First-principles data

- Bi2O2Te (I4/mmm, No. 139): HSE03 cell volume V (10 atoms) 201.4 Å³